Simulation summary

According to r²SCAN + SOC, K2S5 (P212121) has a relaxation-time-normalized electrical conductivity of the undoped crystal parallel to the a axis at 900 K of 4.4e-05 ×10¹⁸ per Ω m s and an intrinsic electrical conductivity in the b direction divided by the relaxation time at 900 K of 4.4e-05 ×10¹⁸ per Ω m s.